First-principles data

r2SCAN + spin-orbit coupling run on YbCdGe (P6̄2m, hexagonal) (remark: The undoped crystal's own electrons and holes change the coefficient by 10 μV/K or more up to 10²¹ per cm³ at 300 K, up to 10²¹ at 600 K and up to 10²¹ at 900 K, and the second set's often at heavier doping and lower temperature too. Those values, of which some even have their sign reversed, hang on the overlap, and on giving electrons and holes the same relaxation time. r2SCAN can close a real gap) finished: intrinsic thermopower at 300 K = -109 uV/K, intrinsic thermopower at 600 K = -128 uV/K, intrinsic thermopower at 900 K = -101 uV/K
HSE06 + spin-orbit coupling run on hafnium silicon telluride (HfSiTe) (P4/nmm, tetragonal) finished: intrinsic thermopower at 600 K = -4 uV/K, intrinsic thermopower at 900 K = -3 uV/K